DFT results

Within PET-OMAD-S (machine-learned potential), BaLaBi2Sb2 (Cm) is found to have a unit cell volume (Z = 2) of 405.8 Å³. Si2 Sn1 (P6/mmm) was studied in LDA, where its unit cell volume (Z = 1) equals 57.81 Å³ and its volume per atom equals 19.27 Å³. Cs2NaVClF5 (I4mm) was studied in HSE06, where its cell volume equals 392.6 Å³ and its number of atoms in the cell equals 20. Ba1 Cu1 F2 (Fm3̄m) was studied in GGA-PBE, where its unit cell volume equals 283.8 Å³ and its number of formula units Z equals 4. C10H16O2 (Cc) was studied in r2SCAN+rVV10, where its unit cell volume (112 atoms) equals 837.8 Å³. Hg2SeTe (R3m) was studied in OFR2, where its cell volume V (hexagonal axes) equals 764.8 Å³, its number of formula units Z equals 6 and its volume per atom equals 31.87 Å³. Within r2SCAN+rVV10, Cl18 K1 Nb6 Y1 (R3) is found to have a volume of the conventional unit cell (hexagonal axes, Z = 3) of 1874 Å³. TiMoPt2Al4 (Pmmm) was studied in AM05, where its unit cell volume (8 atoms) equals 117.8 Å³. Within GGA-PBEsol, Cu2 Ge1 Sr1 (R3̄m) is found to have a volume of the conventional unit cell (hexagonal axes) of 238.1 Å³, a number of atoms in the cell of 12 and a volume per atom of 19.85 Å³. Within PET-OMat-S (machine-learned potential), C1 Nb1 Si1 Sn1 (Pmm2) is found to have a volume of the unit cell (4 atoms) of 69.17 Å³. Ti6ZnTe2 (P-62m) was studied in r²SCAN, where its cell volume equals 161.4 Å³ and its number of formula units Z equals 1. Sn5Te4S (R3m) was studied in HSE06+D3, where its cell volume V (hexagonal axes) equals 858.3 Å³ and its number of atoms in the cell equals 30. Al1 Mn2 Ta1 (Fm3̄m) was studied in GGA-PBEsol, where its conventional cell volume equals 208.3 Å³, its number of formula units Z equals 4 and its volume per atom equals 13.02 Å³. Within r²SCAN, Cu1 Pd2 Y3 (P4/mmm) is found to have a unit cell volume (Z = 1) of 127.3 Å³ and a volume per atom of 21.22 Å³. Within LDA, O6 Pb2 Ru1 Zr1 (Pmm2) is found to have a unit cell volume (Z = 1) of 129.7 Å³ and a volume per atom of 12.97 Å³. filled skutterudite PrRu₄P₁₂ was studied in LAK, where its unit cell volume (34 atoms) equals 538.6 Å³ and its volume per atom equals 15.84 Å³. Within r²SCAN, Mg1 Sc5 Se6 (C2/m) is found to have a unit cell volume of 489.1 Å³, a number of atoms in the cell of 24 and a volume per atom of 20.38 Å³. N3 P5 Sn4 (R3) was studied in r²SCAN, where its unit cell volume (hexagonal axes, Z = 3) equals 610.9 Å³. Pd2 Sb1 Sr1 (R3̄m) was studied in r²SCAN, where its unit cell volume (hexagonal axes) equals 286.1 Å³, its number of formula units Z equals 3 and its volume per atom equals 23.84 Å³. Within LDA, F3 Hg3 N1 (Pm3̄m) is found to have a unit cell volume (Z = 1) of 106.5 Å³ and a volume per atom of 15.21 Å³. S2 Sc1 Tl1 (P6₃/mmc) was studied in LDA, where its volume of the unit cell (Z = 2) equals 172.0 Å³. Al3 Cu1 Fe3 Mn1 (Imm2) was studied in MACE-MPA-0 (machine-learned potential), where its cell volume V (Z = 2) equals 195.2 Å³. Al1 In1 O3 (Cm) was studied in MACE-MPA-0+D3(BJ) (machine-learned potential), where its volume of the conventional unit cell (20 atoms) equals 224.9 Å³ and its volume per atom equals 11.24 Å³. Within r²SCAN, B4 C2 Cs1 N3 (C2/c) is found to have a conventional cell volume of 1230 Å³, a number of atoms in the cell of 80 and a volume per atom of 15.38 Å³. Within GGA-PBEsol, TiMoN2 (P-6m2) is found to have a volume of the conventional unit cell of 38.00 Å³, a number of atoms in the cell of 4 and a volume per atom of 9.500 Å³. rutile SnO₂ was studied in MACE-MPA-0 (machine-learned potential), where its unit cell volume (6 atoms) equals 75.20 Å³. Ga2 Sn1 Te1 (I4̄2d) was studied in PET-OMat-S (machine-learned potential), where its conventional cell volume (16 atoms) equals 502.9 Å³. Au1 Ni2 Sc4 Zn1 (R3̄m) was studied in r²SCAN, where its cell volume (hexagonal axes) equals 415.7 Å³ and its number of atoms in the cell equals 24. Au1 Hf2 Ta1 (P4/mmm) was studied in GGA-PBEsol, where its cell volume V equals 76.23 Å³ and its number of atoms in the cell equals 4. Within PBE+D3, Ga1 In1 S1 Se1 (P6̄m2) is found to have a unit-cell volume (8 atoms) of 206.5 Å³. Within AM05, NaAgHgGeSSe3 (P1) is found to have a unit cell volume (Z = 1) of 212.2 Å³ and a volume per atom of 26.53 Å³. Al3 Co4 Ga1 Hg4 Rh4 (P4̄3m) was studied in MACE-MPA-0 (machine-learned potential), where its volume of the unit cell equals 239.6 Å³ and its number of formula units Z equals 1.